Calculated properties

With r2SCAN, we obtain for Cs$_{2}$BrCl$_{5}$ in #166 an electronic contribution to the dielectric constant from r2SCAN of 3.31.
Calculations on Be$_{2}$Ga$_{2}$O$_{5}$ in #20 with r2SCAN yield an electronic contribution to the dielectric constant from r2SCAN of 3.52.
Calculations on Sr2GaNbO6 in I4/mmm with r2SCAN yield an electronic contribution to the dielectric constant from r2SCAN of 4.41.
Calculations on 2H-WS2 in P63/mmc with r2SCAN yield an electronic contribution to the dielectric constant from r2SCAN of 9.43. Measurements on WS2 (3R, R3m) find an electronic permittivity of 6.8 (along c, 77 K, derived from reflectance at 0.83 um, liquid-nitrogen temperature).